[r2SCAN meta-GGA] In3Nb2MoS6 in P-62m, wavelength: 633, thickness: 10: smallest principal value of ħω_p = 1.04 eV, second-highest principal plasma energy divided by the highest = 1, reflectance (633 nm) = 39 %, −Re(ε)/Im(ε) at a wavelength of 633 nm = 0.00, CIE 1976 lightness (L*) = 69, CIELAB red–green component = -1